PrMnCoSi2 (space group I-4m2, #119), double counting: fixed, bands: pbesol, kelvin: 600 by PBEsol+DMFT at 600 K with a fixed double counting (remark: 4f levels left out; 4f moments left out) → relative DMFT spectral weight of the magnetic ions at the poorer gap edge (taken as 0 for no gap or a gap set by a wide band) 0.00 %, mean persistent Mn moment (DMFT) 2.46 Bohr magnetons
Ni6PtO8 (space group Fm-3m, #225), temperature: 300 by Boltzmann equation in r²SCAN+U (remark: without scattering by spins) → isotropically averaged lattice contribution to the thermal conductivity at 300 K (DFT+U, r2SCAN functional) 17.4 W m-1 K-1, r2SCAN+U BTE phonon thermal conductivity κph in the direction of poorest heat conduction at 300 K 17.36 W m-1 K-1, κL,max/κL,min at 300 K from the r²SCAN+U phonon BTE 1.00
Ca2(AsO4)Cl (space group Pbcm), at 600 K by DFT (r2SCAN) → median phonon MFP for thermal transport 3.5 nm, median heat-carrier speed 2.6 km s⁻¹, median τ of heat-carrying phonons 1.4 ps
C10H12Nd2O14 (space group P-1, #2) by hybrid DFT (HSE06) (remark: 4f levels left out) → computed minimum direct band gap 5.48 eV
Ba4SeTe3 (space group Pmmm, #47), point defect P_Te (site 2 of 2), substituted fraction x = 1/12 by DFT (r2SCAN) → total spin magnetic moment of the cell 1 Bohr magnetons
Yb2HfTa2C5 (space group R-3m, #166) by DFT (r2SCAN) → atomic volume 12.7 Å³ per atom
Cu2CdI3Br (space group Cm, #8) by r²SCAN+rVV10 → electric field gradient Vzz at Cu -0.48 ×10²¹ V/m², EFG asymmetry parameter η at the Cu site 0.73, abs(CQ) for Cu 2.55 MHz, position of the highest-frequency peak in the copper NQR spectrum 1.38 MHz, electric field gradient Vzz at Cd -0.80 ×10²¹ V/m², EFG asymmetry parameter η at the Cd site 0.50
NbMnCo4 (space group F-43m, #216) by DFT (PBEsol) → Drude plasma energy ħω_p in the majority-spin channel 2.3 eV, majority-spin electronic density of states N_↑(EF) 0.31 per eV per atom, majority-spin electron–phonon coupling constant λ 0.21, spin-resolved λtr for the majority channel 0.22, ħω_p (minority spin) 2.0 eV, minority-spin density of states at the Fermi level 0.92 per eV per atom
Sn3Pt2Se10 (space group P-3m1, #164) by BEEF-vdW → density of states N(E) averaged over approximately EF ± 0.4 eV 0.126 states/eV per atom
Gd3Si2 (space group P4/mbm, #127) by DFT (PBEsol) → speed of sound (shear waves, polycrystal) 2.492 km s⁻¹, θD from the mean sound velocity 287.9 K
Na2PbNiO4 (space group P2/c) by r²SCAN+U → rigidity modulus 61 GPa, Young's modulus 154 GPa
Bi(01-12) deposited on CdSiAs2(110) by r²SCAN+rVV10 with HSE06 band edges (remark: this method failed a lab check: a barrier's change between two metals on one substrate) → n-type SBH 0.891 eV, p-type SBH 0.563 eV